crystal	space group	functional	remark	result	experimental value
Zn4Te3Se	P-43m	r2SCAN+rVV10	-	equilibrium volume at room temperature 26.88 Å³ per atom; density ρ at room temperature 5.58 g cm⁻³; static-lattice bulk modulus 56 GPa; bulk modulus B at 0 K 55 GPa; bulk modulus B at room temperature 54 GPa; heat capacity Cp at room temperature 192.8 J/(mol K)	-
monoclinic Mg8RhAg2	C2/m, monoclinic	DFT-r2SCAN	-	E_above_hull 40 meV per atom; cohesive energy (E_coh) 2.45 eV per atom; DOS at EF 0.33 per eV per atom; γ_band 8.6 mJ/(mol K²); theoretical density 4.00 g cm⁻³	-
Sr2CoO4	Pmmn	r2SCAN+U	-	E_above_hull 6 meV per atom; DOS at EF 0.05 per eV per atom; γ_band 0.77 mJ/(mol K²); theoretical density 5.39 g cm⁻³	-
tetragonal CaY2InO	P4/mmm, tetragonal	DFT-r2SCAN	-	E_above_hull 15 meV per atom; cohesive energy (E_coh) 4.70 eV per atom; DOS at EF 0.40 per eV per atom; γ_band 4.75 mJ/(mol K²); theoretical density 5.28 g cm⁻³	-
Mo3Al3Co2	Pmm2	PBEsol+DMFT	-	Sommerfeld coefficient γ 24.400 mJ/(mol K²)	-
columbite cobalt(II) niobate (CoNb2O6)	-	r2SCAN+U	-	CV,m at 50 K 18.9 J/(mol K); CV,m at 100 K 64.8 J/(mol K); CV,m at 200 K 133.2 J/(mol K); CV,m at 298 K 169.2 J/(mol K); CV,m at 600 K 207.0 J/(mol K); CV,m at 1000 K 217.8 J/(mol K)	-
monoclinic MgHf2Ti3N6	C2/m, monoclinic	DFT-r2SCAN	-	E_above_hull 41 meV per atom; cohesive energy (E_coh) 6.59 eV per atom; DOS at EF 0.27 per eV per atom; γ_band 7.7 mJ/(mol K²); theoretical density 8.16 g cm⁻³; ΔEf with SOC -1.817 eV per atom	-
orthorhombic VRhIr	Cmcm, orthorhombic	DFT-r2SCAN	-	E_above_hull 65 meV per atom; cohesive energy (E_coh) 6.19 eV per atom; DOS at EF 0.72 per eV per atom; γ_band 5.10 mJ/(mol K²); theoretical density 14.06 g cm⁻³; ΔEf with SOC -0.450 eV per atom	-
triclinic CdBiSb	P1, triclinic	r2SCAN+rVV10	-	E_above_hull 116 meV per atom; cohesive energy (E_coh) 2.16 eV per atom; DOS at EF 0.37 per eV per atom; γ_band 2.64 mJ/(mol K²); theoretical density 8.49 g cm⁻³; ΔEf with SOC 0.073 eV per atom	-
tetragonal aluminium monoxycarbide (Al2CO)	I-42d, tetragonal	DFT-r2SCAN	-	vibrational entropy S_vib at T = 50 K 0.8 J/(mol K); vibrational entropy S_vib at T = 100 K 6.4 J/(mol K); vibrational entropy S_vib at T = 200 K 27.2 J/(mol K); vibrational entropy S_vib at T = 298 K 49.6 J/(mol K); vibrational entropy S_vib at T = 600 K 104.4 J/(mol K); vibrational entropy S_vib at T = 1000 K 151.2 J/(mol K)	-
SrRhZnAl2	I4mm	PBEsol+DMFT	-	Sommerfeld coefficient γ 6.595 mJ/(mol K²)	-
monoclinic SrCuAl	C2/m, monoclinic	DFT-r2SCAN	-	E_above_hull 47 meV per atom; cohesive energy (E_coh) 3.31 eV per atom; DOS at EF 0.50 per eV per atom; γ_band 3.54 mJ/(mol K²); theoretical density 4.05 g cm⁻³	-
Mg5Pd6Zn	Immm	DFT-r2SCAN	-	E_above_hull 5 meV per atom; cohesive energy (E_coh) 3.58 eV per atom; DOS at EF 0.39 per eV per atom; γ_band 10.9 mJ/(mol K²); theoretical density 7.46 g cm⁻³	-
rhombohedral PtNi3Se6	R3, rhombohedral	PBEsol+DMFT	-	Sommerfeld coefficient γ 11.83 mJ/(mol K²)	-
tetragonal CuMg2AlSe4	I-42m, tetragonal	DFT-r2SCAN	-	vibrational entropy S_vib at T = 50 K 34.4 J/(mol K); vibrational entropy S_vib at T = 100 K 94.4 J/(mol K); vibrational entropy S_vib at T = 200 K 194.4 J/(mol K); vibrational entropy S_vib at T = 298 K 264.0 J/(mol K); vibrational entropy S_vib at T = 600 K 397.6 J/(mol K); vibrational entropy S_vib at T = 1000 K 498.4 J/(mol K)	-
tetragonal La2Rh4P3	I-4m2, tetragonal	DFT-r2SCAN	-	E_above_hull 9 meV per atom; cohesive energy (E_coh) 5.66 eV per atom; DOS at EF 0.28 per eV per atom; γ_band 6.03 mJ/(mol K²); theoretical density 8.05 g cm⁻³	-
Si0.5B0.22Li0.18Al0.1O1.57 glass	-	r2SCAN+rVV10	a learned potential made the glass	phonon entropy Sph (T = 300 K) 1.72 k_B per atom; zero point energy EZP 105 meV per atom	-
Li2ZrP2	P-3m1	DFT-r2SCAN	-	E_above_hull 0.0 meV per atom; cohesive energy (E_coh) 4.21 eV per atom; DOS at EF 0.03 per eV per atom; γ_band 0.40 mJ/(mol K²); theoretical density 3.25 g cm⁻³	-
K2Mn3(HPO3)4	R-3m	r2SCAN+U	-	vibrational entropy S_vib at T = 50 K 32 J/(mol K); vibrational entropy S_vib at T = 100 K 127 J/(mol K); vibrational entropy S_vib at T = 200 K 312 J/(mol K); vibrational entropy S_vib at T = 298 K 455 J/(mol K); vibrational entropy S_vib at T = 600 K 772 J/(mol K); vibrational entropy S_vib at T = 1000 K 1050 J/(mol K)	-
rhombohedral In2Sn	R-3m, rhombohedral	DFT-r2SCAN	-	cohesive energy (E_coh) 2.66 eV per atom; DOS at EF 0.39 per eV per atom; γ_band 2.76 mJ/(mol K²); theoretical density 7.12 g cm⁻³; ΔEf with SOC 0.029 eV per atom	-
doubly substituted Ni3Al (Ni → Co at 2 of 15 Ni sites, Al → Bi at 2 of 5 Al sites)	-	DFT-r2SCAN	it fails the test of stability	(V_compound − V_elements)/V_elements -13.7 %; formation enthalpy -0.1014 eV/atom; formation energy relative to competing phases 0.16 eV/atom	-
tetragonal TiAu4	I4/m, tetragonal	PBEsol+DMFT	-	Sommerfeld coefficient γ 8.510 mJ/(mol K²)	-
rhombohedral Ti2InN	R-3m, rhombohedral	DFT-r2SCAN	-	E_above_hull 37 meV per atom; cohesive energy (E_coh) 5.31 eV per atom; DOS at EF 0.59 per eV per atom; γ_band 5.60 mJ/(mol K²); theoretical density 6.50 g cm⁻³	Ti2InN (P63/mmc): density = 6.54 g/cm³ (theoretical density from lattice parameters)
tetragonal LaFeGaAl2	P4/mmm, tetragonal	DFT-r2SCAN	-	E_above_hull 162 meV per atom; cohesive energy (E_coh) 4.08 eV per atom; DOS at EF 0.24 per eV per atom; γ_band 2.75 mJ/(mol K²); theoretical density 5.44 g cm⁻³	-